Within PBE+D3(BJ), monoclinic ordered Hf₀.₅Zr₀.₅Br₂Cl₂ in P2 is found to have a unit-cell volume (10 atoms) of 301.3 Å³ and a volume per atom of 30.13 Å³.